Simulation summary

crystal; space group; method; ΔHf [eV atom⁻¹]; lab value
monoclinic O₃Ti₂; #12; r2SCAN+U; -3.1; O3Ti2 (trigonal, R-3c): formation enthalpy = -1521 kJ/mol (298 K)
monoclinic Al₅GaTe₆; #8; rVV10; -0.4; -
rhombohedral Ag₂AlCa; #166; r2SCAN; -0.2; -
tetragonal BaPdSi₂Sn; #107; r2SCAN; -0.5; -